Computed values

r2SCAN with HSE06 band edges gives interstitial Ga in InGa3O6 in P-1 (in the growth that favours it most) (remark: further charges may be stable) a formation energy with the Fermi level at midgap of -0.26 eV.
r²SCAN predicts that a dilute Mn impurity in tetragonal Mo₅Si₃ in No. 140 (remark: it replaces Mo; with a chemical potential of -0.31 eV for the replaced atom) has an enthalpy of solution from the pure element of -0.23 eV.
r2SCAN+rVV10 gives HgGeAsBr in P3m1 a hole effective mass in the ab plane of 2.4 m_e and a hole mass parallel to the c-axis of 0.21 m_e.
r2SCAN+rVV10 predicts that a P dopant on a Se site (site 2 of 3) in PdTa₂Se₆ in No. 12 (1 in 18) (remark: doubtful: it includes the strain energy of another functional's geometry) has a substitution energy of 1.4 eV.
optPBE-vdW gives Ge3Bi2Te6 in R3m a near-Fermi-level density of states (DOS, window half-width ≈ 0.4 eV) of 0.250 states/eV per atom.
r2SCAN+U gives Mn₃Cd₂O₈ in No. 12 a calculated logarithmic volume derivative of the minimum direct bandgap of -3.30 eV, a logarithmic volume derivative of the magnetic moment of 0.46 and a hydrostatic bulk modulus of 156 GPa.
r2SCAN+rVV10 gives an YSi₂(112̄0) [P6/mmm]/Ta₆S(001) [C2/c] junction a separation work of 3.97 J/m², a shortest distance across the interface of 2.52 Å and a V_CPD of 0.07 eV.
r2SCAN+rVV10 gives AuRb₅P₂ in No. 194 a calculated minimum direct band gap with spin-orbit coupling of 0.61 eV.
r²SCAN gives Ga₂CdTeO₆ in No. 15 an electric field gradient (EFG) Vzz at cadmium nuclei of 7.78 ×10²¹ V/m², a (Vxx − Vyy)/Vzz at the Cd site of 0.38, an electric field gradient (EFG) Vzz at gallium nuclei of 5.77 ×10²¹ V/m², a (Vxx − Vyy)/Vzz at the Ga site of 0.87, a modulus of the gallium nuclear quadrupole coupling e²Qq/h of 23.9 MHz and a highest nuclear quadrupole resonance frequency of gallium of 13.3 MHz.
r2SCAN with HSE06 band edges predicts that a Ca monovacancy in CaSiB₂O₆ in No. 148 has a number of unpaired electrons in the +4 charge state of 0.00, a number of unpaired electrons in the +3 charge state of 1, a number of unpaired electrons in the +2 charge state of 0.00, a number of unpaired electrons in the -1 charge state of 1 and a number of unpaired electrons in the -2 charge state of 0.00.
r2SCAN+rVV10 shifted to the HSE06 gap gives C₁₀H₁₂CuN₄O₆ in No. 2 a photon energy hν at the 1 per micron onset of direct absorption of 3.64 eV, a calculated absorption onset relative to the band gap of 0.00 eV, a linear absorption coefficient (direct transitions, 589 nm) of 0.00 per μm and a theoretical maximum power conversion efficiency of a 0.5 μm thick solar cell from direct absorption of 0.3 %.
r²SCAN gives Rh₂NiY₃ in No. 164 an elastic tensor component C11 of 156 GPa, an elastic tensor component C12 of 77.4 GPa, an elastic tensor component C13 of 80.1 GPa, an elastic tensor component C33 of 154 GPa and an elastic tensor component C44 of 38.9 GPa.
r²SCAN predicts that In₆Pd₅La₇Ge₃ in No. 174 has a Ge 4p PDOS per atom integrated over occupied states of 2.9 and a normalized first moment of the occupied Ge 4p projected density of states about EF of -2.18 eV.
r²SCAN gives MgSc₂C in No. 194 a V/N of 19 Å3/atom.
In the lab, K3SmGa3B12S12I (P6322) shows an optical gap of 2.35 eV (diffuse reflectance). HSE predicts that K3SmGa3B12S12I in P6322 (on the r2SCAN structure) (remark: 4f levels left out) has a calculated band gap Eg of 3.4 eV.
HSE gives PbSnBe₂As₄ in No. 82 (at 3 GPa) a calculated band gap Eg of 0.5 eV.